Calculated properties

Positive charge carriers (holes) in rhombohedral bismuth telluride (#166) was studied in HSE06 with spin–orbit coupling, where its maximum S²σ/τ at 300 K equals 14 ×10¹⁰ W/(m K² s), its maximum S²σ/τ at 600 K equals 29 ×10¹⁰ W/(m K² s) and its maximum S²σ/τ at 900 K equals 70 ×10¹⁰ W/(m K² s).
Within r²SCAN with spin–orbit coupling, conduction-band electrons in tetragonal HgTl2SiSe4 (#121) (remark: The undoped crystal's own electrons and holes change the coefficient by 10 μV/K or more up to 10¹⁸ per cm³ at 900 K, and the second set's often at heavier doping and lower temperature too. Those values hang on the gap, and on giving electrons and holes the same relaxation time. r2SCAN usually makes a gap too narrow. HSE06 gives these bands a gap of 1.10 eV) is found to have a maximum power factor divided by relaxation time at 300 K with a Seebeck coefficient magnitude of at least 100 μV/K of 4.5 ×10¹⁰ W/(m K² s).
Within HSE06 with spin–orbit coupling, positive charge carriers (holes) in orthorhombic ZrInAgS4 (#74) is found to have a maximum S²σ/τ at 300 K of 26 ×10¹⁰ W/(m K² s), a maximum S²σ/τ at 600 K of 49 ×10¹⁰ W/(m K² s) and a maximum S²σ/τ at 900 K of 62 ×10¹⁰ W/(m K² s).
Electrons in K2SnAs2S6 (P-3) was studied in r²SCAN with spin–orbit coupling, where its maximum S²σ/τ at 300 K equals 3.3 ×10¹⁰ W/(m K² s), its maximum S²σ/τ at 600 K equals 9.1 ×10¹⁰ W/(m K² s) and its maximum S²σ/τ at 900 K equals 15 ×10¹⁰ W/(m K² s).
Positive charge carriers (holes) in trigonal MgBa3Si2O8 (#147) was studied in HSE06 with spin–orbit coupling (remark: The holes are so heavy that they may hop rather than move in bands, which the calculation assumes), where its maximum S²σ/τ at 300 K equals 9.0 ×10¹⁰ W/(m K² s), its maximum S²σ/τ at 600 K equals 14 ×10¹⁰ W/(m K² s) and its maximum S²σ/τ at 900 K equals 17 ×10¹⁰ W/(m K² s).
Within r²SCAN with spin–orbit coupling, electrons in PtTiO4 (I41md) (remark: The undoped crystal's own electrons and holes change the coefficient by 10 μV/K or more up to 10¹⁸ per cm³ at 900 K, and the second set's often at heavier doping and lower temperature too. Those values hang on the gap, and on giving electrons and holes the same relaxation time. r2SCAN usually makes a gap too narrow. HSE06 gives these bands a gap of 2.34 eV) is found to have a maximum S²σ/τ at 300 K of 8.0 ×10¹⁰ W/(m K² s), a maximum S²σ/τ at 600 K of 19 ×10¹⁰ W/(m K² s) and a maximum S²σ/τ at 900 K of 32 ×10¹⁰ W/(m K² s).
Within r²SCAN with spin–orbit coupling, conduction-band electrons in orthorhombic CuYSrSe3 (#63) is found to have a maximum S²σ/τ at 300 K of 4.0 ×10¹⁰ W/(m K² s), a maximum S²σ/τ at 600 K of 11 ×10¹⁰ W/(m K² s) and a maximum S²σ/τ at 900 K of 20 ×10¹⁰ W/(m K² s).
Within r²SCAN with spin–orbit coupling, conduction-band electrons in orthorhombic ZnCaBaP2 (#36) (remark: The undoped crystal's own electrons and holes change the coefficient by 10 μV/K or more up to 10¹⁸ per cm³ at 900 K, and the second set's often at heavier doping and lower temperature too. Those values hang on the gap, and on giving electrons and holes the same relaxation time. r2SCAN usually makes a gap too narrow. HSE06 gives these bands a gap of 1.18 eV) is found to have a maximum S²σ/τ at 300 K of 3.9 ×10¹⁰ W/(m K² s), a maximum S²σ/τ at 600 K of 12 ×10¹⁰ W/(m K² s) and a maximum S²σ/τ at 900 K of 26 ×10¹⁰ W/(m K² s).
Holes in Ba2In2O5 (Ima2) was studied in HSE06 with spin–orbit coupling, where its maximum S²σ/τ at 300 K equals 7.0 ×10¹⁰ W/(m K² s), its maximum S²σ/τ at 600 K equals 13 ×10¹⁰ W/(m K² s) and its maximum S²σ/τ at 900 K equals 18 ×10¹⁰ W/(m K² s).
Conduction-band electrons in monoclinic In2Ag2Se3S (#5) was studied in r²SCAN with spin–orbit coupling (remark: The undoped crystal's own electrons and holes change the coefficient by 10 μV/K or more up to 10¹⁸ per cm³ at 900 K, and the second set's often at heavier doping and lower temperature too. Those values hang on the gap, and on giving electrons and holes the same relaxation time. r2SCAN usually makes a gap too narrow. HSE06 gives these bands a gap of 1.15 eV), where its maximum S²σ/τ at 300 K equals 1.2 ×10¹⁰ W/(m K² s), its maximum S²σ/τ at 600 K equals 3.3 ×10¹⁰ W/(m K² s) and its maximum S²σ/τ at 900 K equals 6.1 ×10¹⁰ W/(m K² s).
Within HSE06 with spin–orbit coupling, conduction-band electrons in cation-ordered orthorhombic zinc titanium nitride is found to have a maximum S²σ/τ at 300 K of 7.0 ×10¹⁰ W/(m K² s), a maximum S²σ/τ at 600 K of 18 ×10¹⁰ W/(m K² s) and a maximum S²σ/τ at 900 K of 33 ×10¹⁰ W/(m K² s).
Within r²SCAN with spin–orbit coupling, conduction-band electrons in tetragonal Rh2CaSi2 (#139) (remark: The undoped crystal's own electrons and holes change the coefficient by 10 μV/K or more up to 10²¹ per cm³ at 300 K, up to 10²¹ at 600 K and up to 10²¹ at 900 K, and the second set's often at heavier doping and lower temperature too. Those values, of which some even have their sign reversed, hang on the overlap, and on giving electrons and holes the same relaxation time. HSE06 gives these bands no gap) is found to have a maximum S²σ/τ at 300 K of 0.0066 ×10¹⁰ W/(m K² s) and a maximum S²σ/τ at 600 K of 0.0029 ×10¹⁰ W/(m K² s).
Within HSE06 with spin–orbit coupling, positive charge carriers (holes) in tetragonal ordered Mg0.25Zn0.75Se (#121) is found to have a maximum S²σ/τ at 300 K of 7.4 ×10¹⁰ W/(m K² s), a maximum S²σ/τ at 600 K of 25 ×10¹⁰ W/(m K² s) and a maximum S²σ/τ at 900 K of 50 ×10¹⁰ W/(m K² s).
Electrons in chalcopyrite ZnSnAs2 (I-42d) was studied in HSE06 with spin–orbit coupling, where its maximum S²σ/τ at 300 K equals 1.6 ×10¹⁰ W/(m K² s), its maximum S²σ/τ at 600 K equals 12 ×10¹⁰ W/(m K² s) and its maximum S²σ/τ at 900 K equals 33 ×10¹⁰ W/(m K² s).
Within HSE06 with spin–orbit coupling, conduction-band electrons in triclinic C12H12CdN12 (#2) is found to have a maximum S²σ/τ at 300 K of 6.3 ×10¹⁰ W/(m K² s), a maximum S²σ/τ at 600 K of 9.4 ×10¹⁰ W/(m K² s) and a maximum S²σ/τ at 900 K of 10 ×10¹⁰ W/(m K² s).
Electrons in CdS (R3m) was studied in r²SCAN with spin–orbit coupling, where its maximum S²σ/τ at 300 K equals 1.6 ×10¹⁰ W/(m K² s), its maximum S²σ/τ at 600 K equals 4.4 ×10¹⁰ W/(m K² s) and its maximum S²σ/τ at 900 K equals 8.1 ×10¹⁰ W/(m K² s).
Within HSE06 with spin–orbit coupling, conduction-band electrons in tetragonal BeZnTe2 (#115) is found to have a maximum power factor divided by relaxation time at 300 K with a Seebeck coefficient magnitude of at least 100 μV/K of 2.3 ×10¹⁰ W/(m K² s) and a maximum power factor divided by relaxation time at 600 K with a Seebeck coefficient magnitude of at least 100 μV/K of 47 ×10¹⁰ W/(m K² s).
Within r²SCAN with spin–orbit coupling, conduction-band electrons in monoclinic AgPS3 (#12) is found to have a maximum S²σ/τ at 300 K of 5.7 ×10¹⁰ W/(m K² s), a maximum S²σ/τ at 600 K of 16 ×10¹⁰ W/(m K² s) and a maximum S²σ/τ at 900 K of 25 ×10¹⁰ W/(m K² s).
Within r²SCAN with spin–orbit coupling, conduction-band electrons in orthorhombic ordered BaTe0.2Se0.8 (#71) is found to have a maximum S²σ/τ at 300 K of 9.3 ×10¹⁰ W/(m K² s), a maximum S²σ/τ at 600 K of 27 ×10¹⁰ W/(m K² s) and a maximum S²σ/τ at 900 K of 51 ×10¹⁰ W/(m K² s).
Electrons in CaB2C2 (I4/mcm) was studied in HSE06 with spin–orbit coupling, where its maximum power factor divided by relaxation time at 600 K with a Seebeck coefficient magnitude of at least 100 μV/K equals 28 ×10¹⁰ W/(m K² s).
Electrons in Mg3SeS2 (Cc) was studied in r²SCAN with spin–orbit coupling, where its maximum S²σ/τ at 300 K equals 7.8 ×10¹⁰ W/(m K² s), its maximum S²σ/τ at 600 K equals 25 ×10¹⁰ W/(m K² s) and its maximum S²σ/τ at 900 K equals 45 ×10¹⁰ W/(m K² s).
Positive charge carriers (holes) in orthorhombic ZnCaBaSb2 (#36) was studied in r²SCAN with spin–orbit coupling (remark: The undoped crystal's own electrons and holes change the coefficient by 10 μV/K or more up to 10¹⁸ per cm³ at 300 K, up to 10¹⁹ at 600 K and up to 10¹⁹ at 900 K, and the second set's often at heavier doping and lower temperature too. Those values, of which some even have their sign reversed, hang on the gap, and on giving electrons and holes the same relaxation time. r2SCAN usually makes a gap too narrow. HSE06 gives these bands a gap of 0.36 eV), where its maximum power factor divided by relaxation time at 300 K with a Seebeck coefficient magnitude of at least 100 μV/K equals 3.4 ×10¹⁰ W/(m K² s).
Within HSE06 with spin–orbit coupling, conduction-band electrons in trigonal Ga2Mg2S5 (#164) is found to have a maximum power factor divided by relaxation time at 300 K with a Seebeck coefficient magnitude of at least 100 μV/K of 2.2 ×10¹⁰ W/(m K² s) and a maximum power factor divided by relaxation time at 600 K with a Seebeck coefficient magnitude of at least 100 μV/K of 6.1 ×10¹⁰ W/(m K² s).
Conduction-band electrons in monoclinic Sr3B6O11F2 (#4) was studied in HSE06 with spin–orbit coupling, where its maximum S²σ/τ at 300 K equals 3.2 ×10¹⁰ W/(m K² s), its maximum S²σ/τ at 600 K equals 8.8 ×10¹⁰ W/(m K² s) and its maximum S²σ/τ at 900 K equals 16 ×10¹⁰ W/(m K² s).
Conduction-band electrons in orthorhombic silver copper sulfide (#63) was studied in HSE06 with spin–orbit coupling, where its maximum power factor divided by relaxation time at 300 K with a Seebeck coefficient magnitude of at least 100 μV/K equals 23 ×10¹⁰ W/(m K² s).
Within HSE06 hybrid DFT, positive charge carriers (holes) in orthorhombic PrAsS (#62) is found to have a maximum S²σ/τ at 600 K of 14 ×10¹⁰ W/(m K² s) and a maximum S²σ/τ at 900 K of 31 ×10¹⁰ W/(m K² s).
Electrons in HgCd2Se3 (Cc) was studied in HSE06 with spin–orbit coupling, where its maximum S²σ/τ at 300 K equals 1.1 ×10¹⁰ W/(m K² s), its maximum S²σ/τ at 600 K equals 2.9 ×10¹⁰ W/(m K² s) and its maximum S²σ/τ at 900 K equals 5.3 ×10¹⁰ W/(m K² s).
Within HSE06 with spin–orbit coupling, positive charge carriers (holes) in triclinic selenium disulfide (#1) is found to have a maximum S²σ/τ at 300 K of 11 ×10¹⁰ W/(m K² s), a maximum S²σ/τ at 600 K of 25 ×10¹⁰ W/(m K² s) and a maximum S²σ/τ at 900 K of 39 ×10¹⁰ W/(m K² s).
Electrons in NaGaO2 (Pna21) was studied in r²SCAN with spin–orbit coupling, where its maximum S²σ/τ at 300 K equals 2.5 ×10¹⁰ W/(m K² s), its maximum S²σ/τ at 600 K equals 7.0 ×10¹⁰ W/(m K² s) and its maximum S²σ/τ at 900 K equals 13 ×10¹⁰ W/(m K² s).
Conduction-band electrons in rhombohedral magnesium sulfide (#160) was studied in r²SCAN with spin–orbit coupling, where its maximum S²σ/τ at 900 K equals 33 ×10¹⁰ W/(m K² s).
Within HSE06 with spin–orbit coupling, electrons in MgF2 (Pa-3) is found to have a maximum S²σ/τ at 300 K of 3.0 ×10¹⁰ W/(m K² s), a maximum S²σ/τ at 600 K of 8.4 ×10¹⁰ W/(m K² s) and a maximum S²σ/τ at 900 K of 15 ×10¹⁰ W/(m K² s).
Positive charge carriers (holes) in triclinic AuSm3O6 (#2) was studied in r²SCAN with spin–orbit coupling, where its maximum S²σ/τ at 300 K equals 11 ×10¹⁰ W/(m K² s), its maximum S²σ/τ at 600 K equals 19 ×10¹⁰ W/(m K² s) and its maximum S²σ/τ at 900 K equals 21 ×10¹⁰ W/(m K² s).